Simulation summary

At the CHGNet 0.3.0 (machine-learned potential) level, Sr3ZnIrO6 (R-3c) shows a cell volume V (hexagonal axes, 66 atoms) of 924.3 Å³.
At the r²SCAN level, Sc$_3$Mg$_5$ (I4/mmm, No. 139) shows a cell volume V of 367.1 Å³ and a number of formula units Z of 2.
According to r²SCAN, GaSc$_3$LaN$_5$ (R3m, No. 160) has a cell volume V (hexagonal axes, Z = 3) of 366.1 Å³.
At the r²SCAN level, SrTaCu2As3 (Cmce) shows a cell volume V (56 atoms) of 1261 Å³.
According to MACE-MPA-0 (machine-learned potential), K$_2$TiO$_3$ (potassium metatitanate) (Immm, No. 71) has a cell volume V of 167.8 Å³, a number of formula units Z of 2 and a volume per atom of 13.98 Å³.
At the r²SCAN+rVV10 level, ThSi2-type YSi2 (I41/amd) shows a cell volume V (Z = 4) of 228.6 Å³ and a volume per atom of 19.05 Å³.
According to SevenNet-l3i5 (machine-learned potential), BaSrSnS4 (I4mm) has a cell volume V of 389.0 Å³ and a number of atoms in the cell of 14.
According to r²SCAN+rVV10, PbBaI (R$\bar{3}$m, No. 166) has a cell volume V (hexagonal axes) of 781.8 Å³ and a number of atoms in the cell of 18.
According to MACE-MPA-0 (machine-learned potential), Au$_2$Pt$_3$ (R$\bar{3}$m, No. 166) has a cell volume V (hexagonal axes) of 248.0 Å³ and a number of formula units Z of 3.
At the MACE-MPA-0 (machine-learned potential) level, AlNiTi (P6$_3$/mmc, No. 194) shows a cell volume V (Z = 2) of 83.20 Å³.
At the r²SCAN+SOC level, CuPd$_4$La (Cmmm, No. 65) shows a cell volume V of 213.3 Å³ and a number of atoms in the cell of 12.
At the PET-OMat-S (machine-learned potential) level, InCr$_2$B$_2$ (Cmmm, No. 65) shows a cell volume V of 109.2 Å³ and a number of formula units Z of 2.